{"formula": "BaMgPd2Ag2", "sg": "#164", "xc": "r²SCAN", "unit cell volume (6 atoms) [Å³]": 137.6, "volume per atom [Å³]": 22.93}
{"formula": "β-V2N", "sg": "P-31m", "xc": "PET-OMat-S (machine-learned potential)", "unit cell volume [Å³]": 94.97, "number of formula units Z": 3}
{"formula": "SrLaCoO4", "sg": "#63", "xc": "r2SCAN+U", "volume of the unit cell [Å³]": 355.6, "number of formula units Z": 4}
{"formula": "beta-uranium(VI) oxide", "xc": "revTPSS", "unit cell volume [Å³]": 619.2, "number of atoms in the cell": 40}
{"formula": "rock-salt gallium nitride", "xc": "GGA-PBEsol", "unit cell volume (Z = 4) [Å³]": 75.25, "volume per atom [Å³]": 9.406}
{"formula": "In3WO6", "sg": "#2", "xc": "r²SCAN", "unit cell volume (20 atoms) [Å³]": 287.2}
{"formula": "CaMg2CdSe4", "sg": "#139", "xc": "PET-MAD-S 1.6 (machine-learned potential)", "conventional cell volume [Å³]": 363.6, "number of formula units Z": 2}
{"formula": "Y4NiS3", "sg": "#166", "xc": "r²SCAN", "cell volume V (hexagonal axes, Z = 3) [Å³]": 515.8}
{"formula": "RbSrI2Br", "sg": "#123", "xc": "r2SCAN+rVV10", "volume of the conventional unit cell (Z = 1) [Å³]": 238.2}
{"formula": "La2In3Sn3", "sg": "#47", "xc": "GGA-PBE", "volume of the conventional unit cell (Z = 1) [Å³]": 221.9}
{"formula": "Tl2AgCoF6", "sg": "#225", "xc": "r²SCAN", "cell volume V (40 atoms) [Å³]": 605.6}
{"formula": "Pb4GeS4Se", "sg": "R3m", "xc": "HSE", "volume of the unit cell (hexagonal axes) [Å³]": 775.0, "number of formula units Z": 3}
{"formula": "LaB4 (lanthanum tetraboride)", "sg": "#127", "xc": "HSE", "unit cell volume [Å³]": 221.8, "number of atoms in the cell": 20}
{"formula": "B2 LaMg", "sg": "#221", "xc": "r²SCAN", "unit cell volume [Å³]": 63.30, "number of atoms in the cell": 2, "volume per atom [Å³]": 31.65}
{"formula": "Ga3AlAs3Bi", "sg": "Pm", "xc": "GGA-PBEsol", "unit-cell volume (8 atoms) [Å³]": 198.9, "volume per atom [Å³]": 24.86}
{"formula": "YScIn2N4", "sg": "#166", "xc": "PET-OMAD-S+D3(BJ) (machine-learned potential)", "cell volume V (hexagonal axes) [Å³]": 295.5, "number of formula units Z": 3, "volume per atom [Å³]": 12.31}